First-principles data

- MgCuO₂ [I4₁/amd]: r2SCAN meta-GGA heat capacity at 50 K and constant volume 7.6 J/(mol K), heat capacity at 100 K and constant volume 28.8 J/(mol K), heat capacity at 200 K and constant volume 62.0 J/(mol K), heat capacity at 298 K and constant volume 78.4 J/(mol K), heat capacity at 600 K and constant volume 93.6 J/(mol K), heat capacity at 1000 K and constant volume 97.6 J/(mol K)
- FeCo3Al4 [P4/mmm]: r2SCAN meta-GGA heat capacity at 50 K and constant volume 13.6 J/(mol K), heat capacity at 100 K and constant volume 68.8 J/(mol K), heat capacity at 200 K and constant volume 144.0 J/(mol K), heat capacity at 298 K and constant volume 171.2 J/(mol K), heat capacity at 600 K and constant volume 192.0 J/(mol K), heat capacity at 1000 K and constant volume 196.8 J/(mol K)